At the r²SCAN level, Y6Bi17VO36 [P1] shows a compression modulus of 54 GPa.
At the r²SCAN level, Co1 Li1 Si1 Ti1 [F4̄3m, No. 216] shows a compression modulus of 163 GPa.
According to r2SCAN+rVV10, Se5 Sn1 [C2/m, No. 12] has a compression modulus of 33 GPa.
According to r²SCAN, Au1 Cu2 Pd5 [I4/mmm, No. 139] has a compression modulus of 176 GPa.
According to PBEsol, Mo2 Ta1 [Fd3̄m, No. 227] (cell parameters taken from TaV₂) has a compression modulus of 409 GPa.
At the r²SCAN level, LiMnCuAl [F-43m] shows a compression modulus of 92 GPa.
At the PBEsol level, GaAl4As4Sb [I-4m2] shows a compression modulus of 67 GPa.
According to PET-OMAD-S (machine-learned potential), Al2 Ga1 In1 Sb4 [Cm, No. 8] has a compression modulus of 48 GPa.
According to r²SCAN, Ir1 O4 Ti1 [Cmmm, No. 65] has a compression modulus of 264 GPa.
At the PBEsol level, Ag2 Au3 Sn2 [C2/m, No. 12] shows a compression modulus of 93 GPa.
According to r²SCAN, Al3 Ni2 V1 [P4/mmm, No. 123] has a compression modulus of 145 GPa.
According to r2SCAN+rVV10, Ca(BC₄N₄)₂·3H₂O [P1̄, No. 2] has a compression modulus of 8 GPa.
At the r²SCAN level, Cu2Au5Al [Pbam] shows a compression modulus of 152 GPa.
At the r2SCAN+rVV10 level, B1 I12 Zr6 [R3̄, No. 148] shows a compression modulus of 22 GPa.
At the r²SCAN level, Ca1 Gd1 O2 [I4₁/amd, No. 141] shows a compression modulus of 136 GPa.
According to r²SCAN, Ca1 Ge3 La2 Pt4 [P4̄m2, No. 115] has a compression modulus of 105 GPa.